{"compound": "Sc4Mg3Zn", "space_group": "P4/mmm", "method": "r2SCAN meta-GGA", "remark": "the magnetic order is undecided", "total spin moment per formula unit [μB]": 0.00}
{"compound": "MnOTe", "space_group": "Imm2", "method": "DFT (PBE)", "total spin moment per formula unit [μB]": 0.00}